First-principles data

Calculations on MgGa2SnAs4 (I-42m) with r²SCAN+rVV10 and r²SCAN yield an electron Frohlich coupling of 0.081, an electron polaron binding of 2.7 meV, an electron polaron mass of 0.065 m_e, a hole Frohlich coupling of 0.202, a hole polaron binding of 6.7 meV and a mean longitudinal polar phonon of 33 meV.
With r²SCAN, we obtain for Nb2Ni3S8 (Pbam) an electron Frohlich coupling of 0.166, an electron polaron binding of 4.8 meV, an electron polaron mass of 0.71 m_e and a mean longitudinal polar phonon of 29 meV.
With r²SCAN, we obtain for Mg2GaO2(BO3) (Pbam) an electron Frohlich coupling of 1.75, an electron polaron binding of 148 meV, an electron polaron mass of 0.56 m_e and a mean longitudinal polar phonon of 83 meV.
With r²SCAN, we obtain for BeSeO3·H2O (P212121) an electron Frohlich coupling of 3.80, an electron polaron binding of 356 meV, a hole Frohlich coupling of 4.94, a hole polaron binding of 461 meV and a mean longitudinal polar phonon of 87 meV.
Calculations on Sr3BN3 (P4/mmm) with r²SCAN yield an electron Frohlich coupling of 1.50, an electron polaron binding of 74 meV, an electron polaron mass of 0.43 m_e, a hole Frohlich coupling of 2.34, a hole polaron binding of 118 meV and a hole polaron mass of 1.8 m_e.
Calculations on Ca2HfO4 (Pbca) with r²SCAN yield an electron Frohlich coupling of 2.93, an electron polaron binding of 216 meV, an electron polaron mass of 1.8 m_e and a mean longitudinal polar phonon of 71 meV.
With r²SCAN, we obtain for CaAg2S2 (P-3m1) an electron Frohlich coupling of 0.817, an electron polaron binding of 27 meV, an electron polaron mass of 0.24 m_e and a mean longitudinal polar phonon of 32 meV.